First-principles data

formula	symmetry	case	functional	remark	result
Y2Pd4Au3	C2/m	-	DFT-r2SCAN	-	calculated Eg^SOC 0.00 eV
Mg4Au5Sn	P4/mmm, No. 123	-	DFT-r2SCAN	-	calculated Eg^SOC 0.00 eV
AuAs4	P2_1/c, No. 14	-	DFT-r2SCAN	-	calculated Eg^SOC 0.00 eV
CaBi2Cu2O4Te2	I4/mmm, No. 139	-	DFT-HSE06	-	calculated Eg^SOC 0.00 eV
Na2Mn2TiTe6	C2/m	-	r2SCAN+rVV10	-	calculated Eg^SOC 0.00 eV
NiInNbS3	Cmcm	-	DFT-HSE06	-	calculated Eg^SOC 0.00 eV
Tl4Dy3ErS8	R-3m, No. 166	-	DFT-HSE06	4f levels left out	calculated Eg^SOC 1.87 eV
Na4InIr3S8	R-3m	-	DFT-HSE06	-	calculated Eg^SOC 2.26 eV
alpha-Pt12Si5	-	-	DFT-r2SCAN	-	calculated Eg^SOC 0.00 eV
Cr2RuPt9	P4/mmm, No. 123	-	DFT-r2SCAN	-	calculated Eg^SOC 0.00 eV
InxAl1−xAs (x = 0.244)	F-43m, No. 216	statistically disordered mixed crystal	DFT-HSE06	-	calculated Eg^SOC 1.97 eV; calculated smallest direct gap 2.22 eV; calculated band gap bowing parameter 0.12 eV
TaMn8Ru3	P3m1	-	DFT-r2SCAN	-	calculated Eg^SOC 0.00 eV
Y4GaSnN	Cmcm	-	DFT-r2SCAN	-	calculated Eg^SOC 0.00 eV
BaAu5In	I-4m2, No. 119	-	DFT-r2SCAN	-	calculated Eg^SOC 0.00 eV
AgPdNpO6	C2/c, No. 15	-	DFT-r2SCAN	-	calculated Eg^SOC 0.00 eV
Cu2ZnSi0.125Ge0.875S4	Pmn21	random alloy	DFT-HSE06	-	calculated Eg^SOC 1.85 eV; calculated band gap bowing parameter 0.35 eV
YZr4Ir5	P4/mmm, No. 123	-	DFT-r2SCAN	-	calculated Eg^SOC 0.00 eV
Ba4MnPu3O12	Fmm2, No. 42	-	DFT-r2SCAN	-	calculated Eg^SOC 0.58 eV
YAuGa5	P4/mmm	-	DFT-r2SCAN	-	calculated Eg^SOC 0.00 eV
CdSe1−xSx (x = 0.743)	F-43m, No. 216	statistically disordered mixed crystal	DFT-HSE06	-	calculated Eg^SOC 1.89 eV; calculated band gap bowing parameter 0.22 eV; Eg bowing b including spin-orbit effects 0.27 eV
MgSbH	P2/m, No. 10	-	DFT-HSE06	-	calculated Eg^SOC 0.00 eV
VCoPt	Cmcm, No. 63	-	DFT-r2SCAN	-	calculated Eg^SOC 0.00 eV
Y6Ge2SiTe3	C2/m, No. 12	-	r2SCAN+rVV10	-	calculated Eg^SOC 0.00 eV
BiVxAs1−xO4 (x = 0.5)	I4_1/a, No. 88	statistically disordered mixed crystal	DFT-HSE06	-	calculated Eg^SOC 3.49 eV